## TiNbWN3 (titanium niobium tungsten nitride) (P-6)
PBEsol+DMFT results
Sommerfeld coefficient γ: 0.732 mJ/(mol K²)

## D022 VPt3 (I4/mmm), uniaxial strain ∥ [110]: +1.5%
PBEsol+DMFT results
Sommerfeld coefficient γ: 16.272 mJ/(mol K²)

## Ti2GaGe3 (Amm2)
PBEsol+DMFT results
Sommerfeld coefficient γ: 5.040 mJ/(mol K²)

## NbRh2Zn (I4/mmm)
PBEsol+DMFT results
Sommerfeld coefficient γ: 3.668 mJ/(mol K²)

## RuCoNi2Si8 (ruthenium cobalt nickel silicide) (R-3m), pressure: 6 GPa
PBEsol+DMFT results
Sommerfeld coefficient γ: 6.92 mJ/(mol K²)

## Ir-Co compound Ir3Co (Imm2), (100) surface plane, thickness t = 6.7 Å
PBEsol+DMFT results
Sommerfeld coefficient γ: 32.876 mJ/(mol K²)

## 1T-PdSe2 (P-3m1)
PBEsol+DMFT results
Sommerfeld coefficient γ: 3.120 mJ/(mol K²)

## Sc2Pd2PBiO2 (P4mm)
PBEsol+DMFT results
Sommerfeld coefficient γ: 11.816 mJ/(mol K²)